1. YMoN3 (space group C2/c): DFT-r2SCAN Fröhlich coupling constant α for holes 1.40, polaron binding energy for holes 93 meV, polaron-renormalized hole effective mass 1.4 m_0, average LO phonon energy 66 meV
2. SrPbGeO4 (space group P212121): DFT-r2SCAN Fröhlich coupling constant α for holes 6.13, average LO phonon energy 44 meV
3. Rb2AgTaS4 (space group Fddd): r2SCAN+rVV10 and r2SCAN Fröhlich coupling constant α for holes 4.11, polaron binding energy for holes 73 meV, polaron-renormalized hole effective mass 4.8 m_0, average LO phonon energy 17 meV
4. CaGeTe2 (space group Pm): r2SCAN+rVV10 and r2SCAN Fröhlich coupling constant α for holes 1.03, polaron binding energy for holes 20 meV, average LO phonon energy 19 meV